1. Zr4MnCu3 [P4/mmm]: r2SCAN volume-normalized absorption cross section of a small nanosphere in water (400–700 nm) 19 μm²/μm³, volume-normalized absorption cross section of a small nanosphere in water (700–1350 nm) 6.5 μm²/μm³
2. RbIn₃S₅ [P2/m]: r2SCAN+rVV10 vibrational Helmholtz energy A_vib at 50 K 31 meV per atom, vibrational Helmholtz energy A_vib at 100 K 27 meV per atom, vibrational Helmholtz energy A_vib at 200 K 6 meV per atom, vibrational Helmholtz energy A_vib at 298 K -26 meV per atom, vibrational Helmholtz energy A_vib at 600 K -165 meV per atom, vibrational Helmholtz energy A_vib at 1000 K -409 meV per atom
3. CdSiN2 [I-42d], holes: HSE06 with spin–orbit coupling Seebeck coefficient (1e+18 cm⁻³ doping, 900 K) 819 μV K⁻¹, Seebeck coefficient (1e+19 cm⁻³ doping, 900 K) 621 μV K⁻¹, Seebeck coefficient (1e+20 cm⁻³ doping, 900 K) 424 μV K⁻¹, Seebeck coefficient (1e+21 cm⁻³ doping, 900 K) 236 μV K⁻¹
4. P2/c ZnWO4(010) on P42/mnm SnO2(100): r2SCAN+rVV10 with HSE06 band edges VBO (ZnWO₄ − SnO₂) 0.0917 eV, CBO (ZnWO₄ − SnO₂) 1.59 eV